DFT results

r²SCAN gives TiCoRhCu (space group Pmmm) an energy above the hull (EAH) of 63 meV/atom, an E_coh of 5.05 eV per atom, a D(EF) of 0.36 per eV per atom, an unrenormalized Sommerfeld coefficient γ0 of 3.40 mJ/(mol K²) and a ρ_calc of 8.93 g/cm^3. r²SCAN gives TaCuGe (space group Pnma) an energy above the hull (EAH) of 35 meV/atom, an E_coh of 5.45 eV per atom, a D(EF) of 0.07 per eV per atom, an unrenormalized Sommerfeld coefficient γ0 of 0.54 mJ/(mol K²), a ρ_calc of 12.05 g/cm^3 and a spin-orbit-corrected formation energy per atom of -0.212 eV per atom. r²SCAN predicts that Ti3In2Al (space group P4/mmm) has an energy above the hull (EAH) of 3 meV/atom, an E_coh of 4.06 eV per atom, a D(EF) of 0.54 per eV per atom, an unrenormalized Sommerfeld coefficient γ0 of 7.68 mJ/(mol K²) and a ρ_calc of 6.12 g/cm^3. r²SCAN predicts that La2Ag5Al3 (space group P-4m2) has an energy above the hull (EAH) of 72 meV/atom, an E_coh of 3.59 eV per atom, a D(EF) of 0.61 per eV per atom, an unrenormalized Sommerfeld coefficient γ0 of 14.5 mJ/(mol K²) and a ρ_calc of 6.83 g/cm^3. r²SCAN predicts that MgRhZn4 (space group F-43m) has an energy above the hull (EAH) of 66 meV/atom, an E_coh of 2.45 eV per atom, a D(EF) of 0.35 per eV per atom, an unrenormalized Sommerfeld coefficient γ0 of 4.98 mJ/(mol K²) and a ρ_calc of 7.58 g/cm^3. r²SCAN gives CrMn2Pt (space group P4/mmm) an energy above the hull (EAH) of 0.0 meV/atom, an E_coh of 4.37 eV per atom, a D(EF) of 0.34 per eV per atom, an unrenormalized Sommerfeld coefficient γ0 of 3.20 mJ/(mol K²), a ρ_calc of 10.3 g/cm^3 and a spin-orbit-corrected formation energy per atom of -0.463 eV per atom. r²SCAN predicts that CoRh2Al8 (space group Immm) has an energy above the hull (EAH) of 103 meV/atom, an E_coh of 4.57 eV per atom, a D(EF) of 0.26 per eV per atom, an unrenormalized Sommerfeld coefficient γ0 of 6.8 mJ/(mol K²) and a ρ_calc of 5.03 g/cm^3. r²SCAN gives LaPt2Zn3 (space group P6/mmm) an energy above the hull (EAH) of 29 meV/atom, an E_coh of 4.06 eV per atom, a D(EF) of 0.42 per eV per atom, an unrenormalized Sommerfeld coefficient γ0 of 5.88 mJ/(mol K²), a ρ_calc of 11.07 g/cm^3 and a spin-orbit-corrected formation energy per atom of -0.757 eV per atom. r²SCAN gives Hf3NbPd2 (space group P4/mmm) an energy above the hull (EAH) of 77 meV/atom, an E_coh of 6.03 eV per atom, a D(EF) of 1.00 per eV per atom, an unrenormalized Sommerfeld coefficient γ0 of 14.10 mJ/(mol K²), a ρ_calc of 12.47 g/cm^3 and a spin-orbit-corrected formation energy per atom of -0.416 eV per atom. r²SCAN gives Ti2CuZn3 (space group Pmm2) an energy above the hull (EAH) of 55 meV/atom, an E_coh of 3.14 eV per atom, a D(EF) of 0.43 per eV per atom, an unrenormalized Sommerfeld coefficient γ0 of 6.12 mJ/(mol K²) and a ρ_calc of 6.76 g/cm^3. r²SCAN gives Hf4TaZn3 (space group P4/mmm) an energy above the hull (EAH) of 47 meV/atom, an E_coh of 4.88 eV per atom, a D(EF) of 0.64 per eV per atom, an unrenormalized Sommerfeld coefficient γ0 of 12.08 mJ/(mol K²), a ρ_calc of 12.31 g/cm^3 and a spin-orbit-corrected formation energy per atom of -0.155 eV per atom. r²SCAN gives cubic Sc3In an energy above the hull (EAH) of 17 meV/atom, an E_coh of 3.98 eV per atom, a D(EF) of 0.60 per eV per atom, an unrenormalized Sommerfeld coefficient γ0 of 5.68 mJ/(mol K²) and a ρ_calc of 4.48 g/cm^3. In the lab, Sc3In (hexagonal, P63/mmc) shows a density of 4.38 g/cm³. r²SCAN predicts that GdAgSn (space group P63mc) has an energy above the hull (EAH) of 0.0 meV/atom, an E_coh of 4.02 eV per atom, a D(EF) of 0.12 per eV per atom, an unrenormalized Sommerfeld coefficient γ0 of 0.81 mJ/(mol K²), a ρ_calc of 8.78 g/cm^3 and a spin-orbit-corrected formation energy per atom of -0.639 eV per atom. r2SCAN+U predicts that BiMnIrO6 (space group P42nm) has an energy above the hull (EAH) of 97 meV/atom, a D(EF) of 0.13 per eV per atom, an unrenormalized Sommerfeld coefficient γ0 of 2.70 mJ/(mol K²), a ρ_calc of 8.60 g/cm^3 and a spin-orbit-corrected formation energy per atom of -1.241 eV per atom. r²SCAN gives TaNb2Tc3 (space group P4/mmm) an energy above the hull (EAH) of 1 meV/atom, an E_coh of 7.07 eV per atom, a D(EF) of 0.26 per eV per atom, an unrenormalized Sommerfeld coefficient γ0 of 3.66 mJ/(mol K²), a ρ_calc of 11.43 g/cm^3 and a spin-orbit-corrected formation energy per atom of -0.476 eV per atom. r²SCAN gives AcScAu2Ge2 (space group P-3m1) an energy above the hull (EAH) of 22 meV/atom, an E_coh of 4.54 eV per atom, a D(EF) of 0.25 per eV per atom, an unrenormalized Sommerfeld coefficient γ0 of 3.60 mJ/(mol K²), a ρ_calc of 10.18 g/cm^3 and a spin-orbit-corrected formation energy per atom of -0.865 eV per atom. r²SCAN predicts that CaNb4O6 (space group P4/mmm) has an energy above the hull (EAH) of 94 meV/atom, an E_coh of 6.65 eV per atom, a D(EF) of 0.20 per eV per atom, an unrenormalized Sommerfeld coefficient γ0 of 5.3 mJ/(mol K²) and a ρ_calc of 6.07 g/cm^3. r²SCAN gives Sc2Zn2Ga (space group Cmmm) an energy above the hull (EAH) of 65 meV/atom, an E_coh of 3.24 eV per atom, a D(EF) of 0.70 per eV per atom, an unrenormalized Sommerfeld coefficient γ0 of 8.30 mJ/(mol K²) and a ρ_calc of 5.46 g/cm^3. r²SCAN gives HfCr6Ga6 (space group Imm2) an energy above the hull (EAH) of 97 meV/atom, an E_coh of 3.51 eV per atom, a D(EF) of 0.44 per eV per atom, an unrenormalized Sommerfeld coefficient γ0 of 13.4 mJ/(mol K²), a ρ_calc of 7.49 g/cm^3 and a spin-orbit-corrected formation energy per atom of -0.100 eV per atom. r2SCAN+rVV10 predicts that ordered PdTe1.5Se0.5 (space group C2/m) has an energy above the hull (EAH) of 73 meV/atom, an E_coh of 3.46 eV per atom, a D(EF) of 0.37 per eV per atom, an unrenormalized Sommerfeld coefficient γ0 of 2.64 mJ/(mol K²), a ρ_calc of 7.35 g/cm^3 and a spin-orbit-corrected formation energy per atom of -0.272 eV per atom. r²SCAN predicts that TaCoRhCu (space group Pmmm) has an energy above the hull (EAH) of 69 meV/atom, an E_coh of 5.73 eV per atom, a D(EF) of 0.17 per eV per atom, an unrenormalized Sommerfeld coefficient γ0 of 1.56 mJ/(mol K²), a ρ_calc of 12.91 g/cm^3 and a spin-orbit-corrected formation energy per atom of -0.232 eV per atom. r²SCAN gives Ba2Mg4AgSn3 (space group P-4m2) an energy above the hull (EAH) of 52 meV/atom, an E_coh of 2.85 eV per atom, a D(EF) of 0.39 per eV per atom, an unrenormalized Sommerfeld coefficient γ0 of 9.1 mJ/(mol K²), a ρ_calc of 4.84 g/cm^3 and a spin-orbit-corrected formation energy per atom of -0.491 eV per atom. r²SCAN gives CaLaMg10 (space group Pmmm) an energy above the hull (EAH) of 50 meV/atom, an E_coh of 1.98 eV per atom, a D(EF) of 0.53 per eV per atom, an unrenormalized Sommerfeld coefficient γ0 of 15.1 mJ/(mol K²) and a ρ_calc of 2.21 g/cm^3. r²SCAN gives Hf5In2C3 (space group R-3m) an energy above the hull (EAH) of 0.0 meV/atom, an E_coh of 6.83 eV per atom, a D(EF) of 0.21 per eV per atom, an unrenormalized Sommerfeld coefficient γ0 of 5.1 mJ/(mol K²), a ρ_calc of 11.61 g/cm^3 and a spin-orbit-corrected formation energy per atom of -0.892 eV per atom. r2SCAN+rVV10 predicts that Ba4BiP2 (space group I-42d) has an energy above the hull (EAH) of 89 meV/atom, an E_coh of 3.81 eV per atom, a D(EF) of 0.95 per eV per atom, an unrenormalized Sommerfeld coefficient γ0 of 15.68 mJ/(mol K²), a ρ_calc of 5.41 g/cm^3 and a spin-orbit-corrected formation energy per atom of -1.181 eV per atom. r²SCAN gives YPd2Al2 (space group I4/mmm) an energy above the hull (EAH) of 62 meV/atom, an E_coh of 4.77 eV per atom, a D(EF) of 0.53 per eV per atom, an unrenormalized Sommerfeld coefficient γ0 of 6.25 mJ/(mol K²) and a ρ_calc of 6.38 g/cm^3. r²SCAN gives Hf3Ni6P5 (space group Pmmn) an energy above the hull (EAH) of 38 meV/atom, an E_coh of 5.51 eV per atom, a D(EF) of 0.39 per eV per atom, an unrenormalized Sommerfeld coefficient γ0 of 12.9 mJ/(mol K²), a ρ_calc of 9.55 g/cm^3 and a spin-orbit-corrected formation energy per atom of -0.942 eV per atom. r²SCAN gives Mg2Cu6P5 (space group I4/mmm) an energy above the hull (EAH) of 106 meV/atom, an E_coh of 3.57 eV per atom, a D(EF) of 0.23 per eV per atom, an unrenormalized Sommerfeld coefficient γ0 of 7.2 mJ/(mol K²) and a ρ_calc of 5.22 g/cm^3. r²SCAN gives Mn2Co2Ir2GaAl (space group P-4m2) an energy above the hull (EAH) of 11 meV/atom, an E_coh of 5.07 eV per atom, a D(EF) of 0.29 per eV per atom, an unrenormalized Sommerfeld coefficient γ0 of 5.52 mJ/(mol K²), a ρ_calc of 11.26 g/cm^3 and a spin-orbit-corrected formation energy per atom of -0.492 eV per atom. r2SCAN+rVV10 predicts that ThPu2I6 (space group R3m) has an energy above the hull (EAH) of 41 meV/atom, an E_coh of 3.80 eV per atom, a D(EF) of 0.27 per eV per atom, an unrenormalized Sommerfeld coefficient γ0 of 5.76 mJ/(mol K²), a ρ_calc of 7.26 g/cm^3 and a spin-orbit-corrected formation energy per atom of -1.259 eV per atom. r²SCAN gives MnFe2ZnC (space group P4/mmm) an energy above the hull (EAH) of 89 meV/atom, an E_coh of 4.29 eV per atom, a D(EF) of 0.50 per eV per atom, an unrenormalized Sommerfeld coefficient γ0 of 5.85 mJ/(mol K²) and a ρ_calc of 7.00 g/cm^3. r²SCAN predicts that Ti3Ni3PdAs4 (space group Pm) has an energy above the hull (EAH) of 16 meV/atom, an E_coh of 4.71 eV per atom, a D(EF) of 0.19 per eV per atom, an unrenormalized Sommerfeld coefficient γ0 of 4.8 mJ/(mol K²) and a ρ_calc of 7.28 g/cm^3.